DFT results

[r²SCAN+rVV10] AsCaCl₆Tl (P312): distance to the convex hull = 73 meV per atom, cohesive energy = 3.27 eV per atom, theoretical density = 3.29 g/cc, E_form (SOC) = -1.525 eV per atom